When Sr3Ni4Zn4 [I-43m, No. 217] is calculated with PBEsol+DMFT at 600 K with a fixed double counting, the magnetic ions' share of the states at the poorer edge of the gap by DMFT, taken as 0 if there is no gap or a wide band sets it is 0.00 % and the electronic heat capacity coefficient by DMFT is 26.5 mJ/(mol K²).

We ran PBEsol+DMFT at 600 K with a fixed double counting on Ni2In-type Co2Ge (double counting: fixed, bands: pbesol, kelvin: 600) and found that its magnetic ions' share of the states at the poorer edge of the gap by DMFT, taken as 0 if there is no gap or a wide band sets it is 0.00 % and its electronic heat capacity coefficient by DMFT is 15.3 mJ/(mol K²).

When V3Te2 [I4/mmm, No. 139] is calculated with r2SCAN+DMFT at 600 K with a fixed double counting, the magnetic ions' share of the states at the poorer edge of the gap by DMFT, taken as 0 if there is no gap or a wide band sets it is 0.00 % and the electronic heat capacity coefficient by DMFT is 11.85 mJ/(mol K²).

We ran r2SCAN+DMFT at 600 K with a fixed double counting on CaNi2GeSb [I4mm, No. 107] and found that its magnetic ions' share of the states at the poorer edge of the gap by DMFT, taken as 0 if there is no gap or a wide band sets it is 0.00 % and its electronic heat capacity coefficient by DMFT is 8.20 mJ/(mol K²).

We ran r2SCAN+DMFT at 600 K with a fixed double counting on CaIr2Ge2 [I4/mmm, No. 139] and found that its magnetic ions' share of the states at the poorer edge of the gap by DMFT, taken as 0 if there is no gap or a wide band sets it is 0.00 % and its electronic heat capacity coefficient by DMFT is 2.85 mJ/(mol K²).

When ZrNi4As2 [P42/mnm, No. 136] is calculated with PBEsol+DMFT at 600 K with a fixed double counting, the magnetic ions' share of the states at the poorer edge of the gap by DMFT, taken as 0 if there is no gap or a wide band sets it is 0.00 % and the electronic heat capacity coefficient by DMFT is 22.26 mJ/(mol K²).

We ran r2SCAN+DMFT at 600 K with a fixed double counting on Ti6C2N [P42/mnm, No. 136] and found that its magnetic ions' share of the states at the poorer edge of the gap by DMFT, taken as 0 if there is no gap or a wide band sets it is 0.00 % and its electronic heat capacity coefficient by DMFT is 15.3 mJ/(mol K²).

When BaNi2Zn9 [I41/amd, No. 141] is calculated with r2SCAN+DMFT at 600 K with a fixed double counting, the magnetic ions' share of the states at the poorer edge of the gap by DMFT, taken as 0 if there is no gap or a wide band sets it is 0.00 % and the electronic heat capacity coefficient by DMFT is 17 mJ/(mol K²).